Computed values

When Ag2CdSiS2Se2 (C2, #5) is calculated with DFT-HSE06, the cell volume V (Z = 2) is 384.9 Å³.

We ran DFT-r2SCAN on BaRhIrSn2 (I-4m2, #119) and found that its cell volume V is 242.0 Å³ and its number of atoms in the cell is 10.

We ran DFT (LDA) on Ca2Pb (Fm-3m, #225) and found that its cell volume V is 407.2 Å³ and its number of atoms in the cell is 12.

When Nb2PdTe6 (C2/m, #12) is calculated with vdW-DF-cx, the cell volume V is 457.7 Å³ and the number of formula units Z is 2.

When Sc2Hf5N8 (I4/mmm, #139) is calculated with DFT-PBEsol, the cell volume V (Z = 2) is 357.0 Å³ and the volume per atom is 11.90 Å³.

When IrSi4O10 (P4/ncc, #130) is calculated with vdW-DF2, the cell volume V is 843.4 Å³ and the number of formula units Z is 4.

We ran DFT-r2SCAN on In4GaAlN6 (P3m1, #156) and found that its cell volume V is 168.0 Å³ and its number of formula units Z is 1.

We ran DFT-r2SCAN on HfMn4B2 (Cmmm, #65) and found that its cell volume V is 159.9 Å³ and its number of formula units Z is 2.

We ran PET-OMat-S (machine-learned potential) on Ag2Co8Ni (C2/m, #12) and found that its cell volume V is 266.9 Å³, its number of atoms in the cell is 22 and its volume per atom is 12.13 Å³.

We ran MS1 on CdSnF6 (Fm-3m, #225) and found that its cell volume V is 598.1 Å³ and its number of formula units Z is 4.

When CsCoS2 (R3m, #160) is calculated with DFT-PBEsol, the cell volume V (hexagonal axes) is 237.4 Å³ and the number of atoms in the cell is 12.

We ran DFT-r2SCAN on Cu2Zn3O4 (P1, #1) and found that its cell volume V (72 atoms) is 884.9 Å³.

We ran DFT-r2SCAN on CaLaF5 (I4_1md, #109) and found that its cell volume V (28 atoms) is 363.2 Å³ and its volume per atom is 12.97 Å³.

When tetragonal LaOF is calculated with PBE+D3, the cell volume V is 96.05 Å³ and the number of atoms in the cell is 6.

We ran r²SCAN+rVV10 on Mo3Rh4Co (Cmm2, #35) and found that its cell volume V (Z = 2) is 222.4 Å³.

When VZrC2 (P4/nmm, #129) is calculated with SevenNet-l3i5 (machine-learned potential), the cell volume V is 89.78 Å³, the number of formula units Z is 2 and the volume per atom is 11.22 Å³.